First-principles data

trigonal Ti6Sb2N (P-3m1) | GGA-PBEsol | volume of the conventional unit cell: 140.0 Å³ | number of formula units Z: 1
Ag2Sn (R-3m) | r²SCAN | volume of the conventional unit cell (hexagonal axes, 9 atoms): 181.8 Å³
rhombohedral SnSrF6 (R-3) | GGA-PBEsol | volume of the conventional unit cell (hexagonal axes, 24 atoms): 318.0 Å³
monoclinic LaSrO4 (Cm) | SOGGA | volume of the conventional unit cell: 187.9 Å³ | number of atoms in the cell: 12
tetragonal CuH4WNTe4 (I-4) | MACE-MPA-0+D3(BJ) (machine-learned potential) | volume of the conventional unit cell (Z = 2): 420.7 Å³
cubic CuIrSc2 (Fm-3m) | r²SCAN | volume of the conventional unit cell: 267.5 Å³ | number of atoms in the cell: 16 | volume per atom: 16.72 Å³
tetragonal Ir3Cr2Ti (P4_2/mcm) | r²SCAN | volume of the conventional unit cell: 505.8 Å³ | number of formula units Z: 6
monoclinic SnCd2SiN4 (Pc) | MACE-MPA-0 (machine-learned potential) | volume of the conventional unit cell: 225.8 Å³ | number of formula units Z: 2 | volume per atom: 14.11 Å³
rhombohedral Nb5C4N (R-3m) | OFR2 | volume of the conventional unit cell (hexagonal axes, 30 atoms): 332.0 Å³
monoclinic BaN2 (C2/c) | r2SCAN+rVV10 | volume of the conventional unit cell: 217.4 Å³ | number of formula units Z: 4
AlScO3 perovskite (Pnma) | r²SCAN | volume of the conventional unit cell: 185.6 Å³ | number of atoms in the cell: 20 | volume per atom: 9.280 Å³
tetragonal TiZr3Hf3N7 (I4mm) | GGA-PBE | volume of the conventional unit cell (28 atoms): 325.5 Å³ | volume per atom: 11.63 Å³
Hf4Co2Ni2Si5Ge3 (Cm) | SevenNet-l3i5 (machine-learned potential) | volume of the conventional unit cell (32 atoms): 482.4 Å³ | volume per atom: 15.08 Å³
Mg3RhIr2Sn3 (P-62m) | r²SCAN | volume of the conventional unit cell: 161.1 Å³ | number of formula units Z: 1
rhombohedral CrF3 (R-3c) | r2SCANh | volume of the conventional unit cell (hexagonal axes, 24 atoms): 280.3 Å³ | volume per atom: 11.68 Å³
orthorhombic Fe6La2Ba4O13 (Fmmm) | PBE+U | volume of the conventional unit cell: 1589 Å³ | number of formula units Z: 4 | volume per atom: 15.89 Å³
Zr2SnGeTe2 (P4/nmm) | r²SCAN | volume of the conventional unit cell (12 atoms): 278.9 Å³
monoclinic Pd3Co3Fe (Cm) | PET-OMat-S (machine-learned potential) | volume of the conventional unit cell: 183.4 Å³ | number of atoms in the cell: 14 | volume per atom: 13.10 Å³
orthorhombic CuV5 (Cmmm) | r²SCAN | volume of the conventional unit cell (12 atoms): 155.5 Å³
tetragonal ZnRh2Ru (P4/mmm) | r²SCAN | volume of the conventional unit cell (Z = 1): 54.03 Å³
In5AlN2Sb4 (P3m1) | GGA-PBE | volume of the conventional unit cell: 336.3 Å³ | number of formula units Z: 1
hexagonal InLaO3 (P6_3/mmc) | MACE-MPA-0+D3(BJ) (machine-learned potential) | volume of the conventional unit cell: 158.3 Å³ | number of formula units Z: 2 | volume per atom: 15.83 Å³
GeSi3O8 (Fmm2) | rigid-ion Morse (force field) | volume of the conventional unit cell (48 atoms): 892.8 Å³
FrVOCl4 (C2) | r2SCAN+U+rVV10 | volume of the conventional unit cell: 381.8 Å³ | number of atoms in the cell: 14 | volume per atom: 27.27 Å³
tetragonal Al4Ir2MoNb (P-4m2) | r²SCAN | volume of the conventional unit cell (Z = 1): 121.5 Å³
orthorhombic IrNb (Pmma) | GGA-PBEsol | volume of the conventional unit cell: 186.9 Å³ | number of atoms in the cell: 12
tetragonal PdTiZr (P4/mmm) | GGA-PBEsol | volume of the conventional unit cell: 105.1 Å³ | number of atoms in the cell: 6
pyrite-type PtP2 (Pa-3) | GGA-PBEsol | volume of the conventional unit cell: 184.6 Å³ | number of formula units Z: 4
B2 ScRu (Pm-3m) | GGA-PBE | volume of the conventional unit cell (2 atoms): 33.09 Å³
trigonal TaMo2C2N (P-3m1) | GGA-PBEsol | volume of the conventional unit cell (Z = 1): 62.21 Å³
trigonal CoRe3O (P-3m1) | r²SCAN | volume of the conventional unit cell (10 atoms): 132.0 Å³
rhombohedral Al3Ca2Si (R-3m) | GGA-PBEsol | volume of the conventional unit cell (hexagonal axes): 356.8 Å³ | number of formula units Z: 3 | volume per atom: 19.82 Å³